nickel copper oxide Ni6Cu12O (P21/m) by DFT-r2SCAN → cell volume per atom 11.2 Å³ per atom
lithium barium sulfide Li2BaS2 (I4/mmm) by BEEF-vdW → cell volume per atom 20.5 Å³ per atom
ordered Hf0.25Ti0.75Si (Pm) by DFT-r2SCAN → cell volume per atom 15.3 Å³ per atom
calcium niobium oxide CaNbO3 (I4/mcm) by OFR2 → cell volume per atom 12.2 Å³ per atom
Ti3W3Al2C4 (P3m1) by DFT (LDA) → cell volume per atom 11.8 Å³ per atom
scandium nitride Sc2N (P63mc) by DFT-PBEsol → cell volume per atom 15.7 Å³ per atom
Co4ZnGa3 intermetallic (P4/mmm) by DFT-r2SCAN → cell volume per atom 11.7 Å³ per atom
BaInGeF (P3m1) by DFT-HSE06 → cell volume per atom 26.0 Å³ per atom
rubidium cadmium zinc fluoride Rb3Cd2ZnF9 (P-3m1) by DFT-r2SCAN → cell volume per atom 16.0 Å³ per atom
NiCu2 intermetallic (C2/m) by optB88-vdW → cell volume per atom 11.5 Å³ per atom
Ag15Ge2P15N32 (P1) by r2SCANh → cell volume per atom 11.1 Å³ per atom
C5H8S3 (C2/c) by rVV10 → cell volume per atom 11.5 Å³ per atom